Simulation summary

AlSr2NaP3 (space group C2/m, monoclinic), T = 600 K by r²SCAN => κ_ph 0.74 W/(m K), lattice thermal conductivity without isotope scattering 0.74 W/(m K), lattice thermal conductivity κ_L for 100 nm grains 0.67 W/(m K), phonon thermal diffusivity 0.44 mm²/s, heat capacity at constant volume (C_v) 1.69 MJ/(m³ K), mode-heat-capacity-weighted average anharmonic linewidth as a percentage of frequency 8.0
Ga2CuIr4Cr (space group P4/mmm, tetragonal) by r²SCAN => D(E_F) 0.30 per eV per atom
ThTe2 (space group P-3m1, trigonal), temperature: 300, mass of: Th, mass: 100.0 by Boltzmann equation in PET-MAD, on a structure that the potential relaxed and DFT didn't, with Th's mass set to 100 => off-diagonal share of the phonon thermal conductivity at 300 K (BTE, machine-learned force field, mass of one atomic species changed) 0.23 %, four-phonon scattering fraction for heat-carrying phonons at 300 K (BTE, MLIP, one element's mass changed) 10.8 %, phonon mean free path at 50% cumulative lattice thermal conductivity at 300 K (BTE, machine-learning potential, one element's mass changed) 58.9 nm, a-axis lattice thermal conductivity at 300 K (BTE, machine-learned potential, atomic mass of one element modified) 10.59 W/(m K), κ_ph,b (300 K, BTE with an ML potential, modified mass for one atomic species) 10.59 W/(m K), phonon thermal conductivity in the c direction at 300 K from the Boltzmann transport equation using a machine-learned interatomic potential, with one element's mass altered 0.56 W/(m K)
SnMgAsP (space group Cc, monoclinic), (001) face by r2SCAN+rVV10 => surface energy γ 0.93 J/m^2
Fe2Y2Si2C (space group C2/m, monoclinic) by r²SCAN => elastic constant C46 6.7 GPa
Cu5Ta3 (space group P4/mmm, tetragonal) by GGA-PBEsol => atomic volume 13.8 Å³/atom
rutile SnO2 (space group P42/mnm, tetragonal), nitrogen–vacancy defect pair (NO–VO) by HSE (remark: N_O–v_O(+6) may not be converged; the host may rearrange around N_O–v_O(+6); N_O(+4) may not be converged; the host may rearrange around N_O(+4)) => binding energy for (N(O)–V(O))^6+ formed from N(O)^4+ + V(O)^2+ (energy cost of separating the pair) -1.95 eV
ZrHfO4 (space group Pc, monoclinic), silicon–tantalum defect pair (SiHf–TaHf), ordered alloy by HSE (remark: some electrons of Si_Hf–Ta_Hf(-2) may be the host's own) => metastable (2-/3-) defect level above the top of the valence band 5.34 eV, metastable (2-/3-) defect level below the bottom of the conduction band 0.25 eV
Sc4YS4 (space group C2/m, monoclinic) by r²SCAN => atomic volume 19.8 Å³/atom
ZrYBa2O6 (space group Fm-3m, cubic) by r²SCAN => EFG tensor eigenvalue V_zz for Ba 0.00 ×10²¹ V/m², EFG tensor eigenvalue V_zz for Y 0.00 ×10²¹ V/m², EFG tensor eigenvalue V_zz for Zr 0.00 ×10²¹ V/m², EFG tensor eigenvalue V_zz for O -4.58 ×10²¹ V/m², EFG asymmetry parameter η at the O site 0.00, magnitude of C_Q(O) 2.84 MHz
V3HfO9 (space group Cc, monoclinic) by r2SCAN+U => G-modulus 25.5 GPa, Young's modulus (Y) 62.1 GPa, Poisson ratio 0.22, density 3.61 g/cm^3, bulk modulus −V(∂P/∂V) 35.5 GPa, A_U 0.79
Zn3Ag2Ba (space group P6/mmm, hexagonal) by r²SCAN (remark: metallic, and in good metals electrons carry most of the heat) => κ_e (Wiedemann–Franz, 300 K) 22 W/(m K), K/μ 2.75, longitudinal wave speed c_L 3.47 km s⁻¹, shear wave velocity 1.72 km s⁻¹, average speed of sound 1.93 km s⁻¹, Debye temperature θ_D 208 K, minimum phonon thermal conductivity 0.50 W/(m K)
Ge4SiS6 (space group Cc, monoclinic) by r2SCAN+rVV10 => G-modulus 8 GPa, Young's modulus (Y) 20 GPa
Co2Ni5Pt2 (space group C2/m) by r²SCAN => EFG tensor eigenvalue V_zz for Co -4.71 ×10²¹ V/m², EFG asymmetry parameter η at the Co site 0.21, magnitude of C_Q(Co) 47.8 MHz, maximum cobalt nuclear quadrupole resonance (NQR) frequency 10.2 MHz
InTi3C2 MAX phase by r²SCAN => absorptive part of the interband relative permittivity at 3 eV 14, absorptive part of the interband relative permittivity at 5 eV 11
C9H9NO5S (space group P-1, triclinic) by r2SCAN+rVV10 => occupation n_2p per N atom 3.5, centre of gravity of the occupied N 2p states with respect to the top of the valence band -6.68 eV, occupation n_3p per S atom 1.3, centre of gravity of the occupied S 3p states with respect to the top of the valence band -6.38 eV